Simulation summary

Compound & Space group & System & Functional & Remark & Result \\
\hline
LiScS$_2$ & P$\bar{3}$m1 & - & PBEsol & - & frequency of the lowest Γ-point optical mode (negative values denote imaginary frequencies) 175.6 cm-1; directionally averaged lattice thermal conductivity κ$_L$ at 300 K 5.797 W m-1 K-1; in-plane (⊥ c) lattice thermal conductivity at 300 K 7.449 W m-1 K-1; phonon thermal conductivity along the c-axis at 300 K 2.494 W m-1 K-1; average lattice thermal conductivity of the isotopically pure crystal at 300 K 5.855 W m-1 K-1 \\
Si$_5$C$_2$N$_4$ & P31m & temperature: 300, grain: 20 & Boltzmann equation in the hybrid HSE06 & - & orientationally averaged κ$_{ph}$ at T = 300 K from the BTE with HSE06 force constants 224.38 W m-1 K-1; smallest principal value of the HSE06 BTE lattice thermal conductivity tensor at 300 K 222.54 W m-1 K-1; κ$_L$,max/κ$_L$,min at 300 K (HSE06, BTE) 1.02; mode-averaged relative phonon linewidth ⟨Γ/ω⟩ (HSE06 + BTE, 300 K) 0.16 %; wave-like tunneling fraction of κ$_L$ at 300 K from the Boltzmann transport equation with HSE06 0.24 %; directionally averaged HSE06 κ$_L$ at 300 K with 20 nm grains 18.5 W m-1 K-1 \\
KMgMoF$_6$ & Imma & - & r²SCAN+U & - & depth of the other spin channel's band edge below the valence band maximum 2.85 eV; E$_{CBM}$(opposite spin) − E$_{CBM}$ 0.07 eV \\
Na$_2$PdP$_2$O$_7$ & C2/c & - & r²SCAN + SOC & The holes are so heavy that they may hop rather than move in bands, which the calculation assumes & undoped Seebeck coefficient α at 900 K (scattering rate ∝ DOS) -47 μV K⁻¹ \\
KNa$_2$PS$_4$ & P$\bar{4}$2$_1$c & - & r²SCAN & - & net spin moment 0.00 μB/atom \\
NiZrGeAs & P4/nmm & - & PET-OMat-S (machine-learned potential) & - & bulk modulus K 127 GPa \\
Mg$_4$Te$_3$Se & P$\bar{4}$m2 & - & r²SCAN+rVV10 & - & root-mean-square displacement of Mg along one axis at 298 K 0.136 angstrom; root-mean-square displacement of Te along one axis at 298 K 0.127 angstrom; root-mean-square displacement of Se along one axis at 298 K 0.120 angstrom \\
ZrNbAlC & P63mc & - & r²SCAN & - & plasma energy ħω_p 3.59 eV; Fermi velocity v$_F$ (rms) 5.00 ×10⁵ m/s; interconnect figure of merit ρλ 20.4 ×10⁻¹⁶ Ω m²; minimum plasma frequency 3.37 eV; largest principal value of ω$_p$ 3.69 eV; product of resistivity and electron mean free path along the most favourable axis 19.7 ×10⁻¹⁶ Ω m² \\